## Sc3Pd2In3(10-10) [#189]
the study of adsorption in HSE06 (starting from r²SCAN's structures) results
adsorption energy of O by HSE06: -2.329 eV

## Sc5ZrN4 [C2/m], (100) surface
the study of adsorption in HSE06 (starting from r²SCAN's structures) results
adsorption energy of O by HSE06: -3.834 eV